Computed values

crystal; space group; case; theory; remark; result
TmTe3; Cmcm; -; r2SCAN+rVV10; -; "volume-normalised absorption cross-section of a small spherical particle in water over 400–700 nm 23 μm²/μm³; volume-normalised absorption cross-section of a small spherical particle in water over 700–1350 nm 1.9 μm²/μm³"
InPTe₄; P4̄2c; -; r2SCAN+rVV10; has imaginary modes; "lowest phonon frequency ω_min (imaginary shown as negative) -19 cm-1; max. phonon frequency 351 cm-1; highest zone-center longitudinal optical phonon frequency 349 cm-1"
BCuSe₂; C2/m; electrons; r2SCAN + SOC; The undoped crystal's own electrons and holes change the coefficient by 10 μV/K or more up to 10²¹ per cm³ at 300 K, up to 10²¹ at 600 K and up to 10²¹ at 900 K, and the second set's often at heavier doping and lower temperature too. Those values, of which some even have their sign reversed, hang on the overlap, and on giving electrons and holes the same relaxation time. r2SCAN can close a real gap; "maximum power factor per unit relaxation time (PF/τ) at 300 K 0.84 ×10¹⁰ W/(m K² s); maximum power factor per unit relaxation time (PF/τ) at 600 K 2.2 ×10¹⁰ W/(m K² s); maximum power factor per unit relaxation time (PF/τ) at 900 K 1.6 ×10¹⁰ W/(m K² s)"
half-Heusler titanium cobalt antimonide; -; uniaxial [110] strain of -2%; optB88-vdW; -; cell volume per atom 16.9 Å³ per atom
Bi3O2(AsO4)2; P-1; -; r2SCAN; -; "electron occupation of the 4p subshell per arsenic atom 1.2; VBM-referenced center of mass of the occupied As 4p partial DOS -4.77 eV; electron occupation of the 2p subshell per oxygen atom 4.9; VBM-referenced center of mass of the occupied O 2p partial DOS -2.50 eV"
AuY₄Zn; P4/mmm; -; PBEsol; -; cell volume per atom 25.4 Å³ per atom
LiNiF4; C2/m; -; r2SCAN+U shifted to the HSE06 gap; -; "long-wavelength index of refraction 1.66; ε∞ 2.77; n(589 nm) 1.71; long-wavelength birefringence 0.264; refractive-index anisotropy at 589 nm 0.300; Abbe number Vd 21"
FeLa₄Zn₃; P4/mmm; -; r2SCAN + SOC; -; "orbital contribution to the Fe magnetic moment with spins oriented along the c axis 0.042 Bohr magnetons; orbital moment per Fe atom (M ∥ a) 0.043 Bohr magnetons"
P-copper(I) tetrathiomolybdate; -; copper self-interstitial; r2SCAN+rVV10 with HSE06 band edges; -; "unpaired electron count at charge +1 0.00; unpaired electron count at charge 0 1"
Cu₂Nb₄O₁₁; Cc; -; r2SCAN; -; cell volume per atom 12.3 Å³ per atom
BaRhBi3; I4mm; -; r2SCAN+rVV10; -; B0 62 GPa
IrSiTa; Pnma; substitutional bismuth impurity at the iridium site, 1 of 8 replaced; r2SCAN; -; DOS near EF (about ±0.4 eV) 0.397 states/eV per atom